With PET-OMat-S (machine-learned potential), we obtain for Cd₂CaAsSb (P3m1, no. 156) a formation enthalpy of -0.50 eV per atom.